PBEsol+DMFT predicts that Zr5RuAl4 (P4/mmm) has an electronic heat capacity coefficient γ of 19.63 mJ/(mol K²).